{"compound": "Gd2Pd3PtSn2", "space_group": "P3m1", "system": "119Sn Mössbauer spectrum", "method": "DFT (r2SCAN)", "mean isomer shift against CaSnO3 or SnO2 [mm/s]": 1.63}
{"compound": "AgAu5Sn6", "space_group": "C2/m", "system": "119Sn Mössbauer spectrum", "method": "DFT (r2SCAN)", "mean isomer shift against CaSnO3 or SnO2 [mm/s]": 2.42}